DFT results

| formula | symmetry | method | result |
|---|---|---|---|
| RhLi₃H₆ | Pnma | r2SCAN | volume 8.4 Å³/atom |
| BiNiTaO6 | P42nm | r²SCAN+U | relative change in magnetic moment per unit volumetric strain, (dM/M)/(dV/V) 0.02; inverse volume compressibility 174 GPa |